compound  space group  theory  result
CsGdZnTe3  Cmcm, orthorhombic  r²SCAN+rVV10  elastic stiffness C11 53.1 GPa; elastic stiffness C12 13.5 GPa; elastic stiffness C13 8.5 GPa; elastic stiffness C22 27.2 GPa; elastic stiffness C23 10.4 GPa; elastic stiffness C33 66.1 GPa
Ni2PtS4  Imma, orthorhombic  r2SCAN meta-GGA  elastic stiffness C44 51.2 GPa; elastic stiffness C55 49.9 GPa; elastic stiffness C66 45.8 GPa
AuInZrS3  Cmcm, orthorhombic  r2SCAN meta-GGA  elastic stiffness C11 104 GPa; elastic stiffness C12 37.3 GPa; elastic stiffness C13 37.0 GPa; elastic stiffness C22 63.4 GPa; elastic stiffness C23 45.9 GPa; elastic stiffness C33 168 GPa
NiPdB  Fdd2, orthorhombic  r2SCAN meta-GGA  elastic stiffness C11 329 GPa; elastic stiffness C12 163 GPa; elastic stiffness C13 210 GPa; elastic stiffness C22 305 GPa; elastic stiffness C23 123 GPa; elastic stiffness C33 316 GPa
Ag4ZrS4  I-42m, tetragonal  r2SCAN meta-GGA  elastic stiffness C11 88.6 GPa; elastic stiffness C12 43.1 GPa; elastic stiffness C13 38.6 GPa; elastic stiffness C33 44.8 GPa; elastic stiffness C44 9.5 GPa; elastic stiffness C66 29.1 GPa
PbO2  I4/m, tetragonal  r2SCAN meta-GGA  elastic stiffness C11 70.9 GPa; elastic stiffness C12 67.0 GPa; elastic stiffness C13 60.5 GPa; elastic stiffness C33 200 GPa; elastic stiffness C44 31.9 GPa; elastic stiffness C66 15.4 GPa
Ti6O11(OH)2  C2/m, monoclinic  r2SCAN meta-GGA  elastic stiffness C11 105 GPa; elastic stiffness C12 47.2 GPa; elastic stiffness C13 65.7 GPa; elastic stiffness C22 245 GPa; elastic stiffness C23 85.6 GPa; elastic stiffness C33 248 GPa
BaCaInN  Cmcm  r²SCAN+rVV10  elastic stiffness C44 35.8 GPa; elastic stiffness C55 23.7 GPa; elastic stiffness C66 16.7 GPa
C13H9BrN2  P-1, triclinic  r²SCAN+rVV10  elastic stiffness C11 19.3 GPa; elastic stiffness C12 -0.5 GPa; elastic stiffness C13 3.7 GPa; elastic stiffness C22 69.1 GPa; elastic stiffness C23 5.6 GPa; elastic stiffness C33 26.4 GPa
Y4Ni2InGe4  C2/m, monoclinic  r2SCAN meta-GGA  elastic stiffness C44 71.7 GPa; elastic stiffness C55 50.7 GPa; elastic stiffness C66 70.8 GPa; elastic stiffness C15 -13.4 GPa; elastic stiffness C25 7.4 GPa; elastic stiffness C35 2.7 GPa
ZnGeSe2  P3m1, trigonal  r²SCAN+rVV10  elastic stiffness C11 104 GPa; elastic stiffness C12 37.5 GPa; elastic stiffness C13 31.0 GPa; elastic stiffness C33 71.6 GPa; elastic stiffness C44 24.8 GPa; elastic stiffness C14 11.1 GPa
Pt6Si5  P2_1/m, monoclinic  r2SCAN meta-GGA  elastic stiffness C44 75.5 GPa; elastic stiffness C55 77.6 GPa; elastic stiffness C66 89.7 GPa; elastic stiffness C15 -17.2 GPa; elastic stiffness C25 1.8 GPa; elastic stiffness C35 -20.1 GPa